DFT results

r2SCAN+rVV10 predicts that Cs2BaCu2Cl6 (C2/m, monoclinic) has an energy above the convex hull of 76 meV atom⁻¹, a cohesion energy of 3.66 eV atom⁻¹ and a mass density of 3.54 g/cm³.

r2SCAN predicts that La3Ag9Zn2 (Immm, orthorhombic) has an ε2^inter(3 eV) of 5.5 and an ε2^inter(5 eV) of 6.2.